DFT results

## Pt₅Mg (Cmmm, orthorhombic)
GGA-PBEsol results
Debye temperature from elastic wave velocities: 306.4 K

## CoTaTi (Fmmm, orthorhombic)
EAM (force field) results
Debye temperature from elastic wave velocities: 251.9 K

## TiSiC₂ (P6₃mc, hexagonal)
GGA-PBEsol results
Debye temperature from elastic wave velocities: 678.9 K

## Zr4IrCu (Cmmm)
HSE results
Debye temperature from elastic wave velocities: 327.6 K